{"formula": "WMo2Mn", "sg": "F-43m", "xc": "MACE-MPA-0 (machine-learned potential)", "isotropic aggregate VP [km s⁻¹]": 5.684, "aggregate shear-wave velocity VS [km s⁻¹]": 2.935, "Debye temperature from elastic wave velocities [K]": 397.4}
{"formula": "YNbAl4", "sg": "F-43m", "xc": "PBEsol", "isotropic aggregate VP [km s⁻¹]": 6.932, "aggregate shear-wave velocity VS [km s⁻¹]": 4.202, "Debye temperature from elastic wave velocities [K]": 531.7}
{"formula": "Pb3SiGe4", "sg": "Pmm2", "xc": "PBEsol", "isotropic aggregate VP [km s⁻¹]": 3.283, "aggregate shear-wave velocity VS [km s⁻¹]": 1.688, "Debye temperature from elastic wave velocities [K]": 184.1}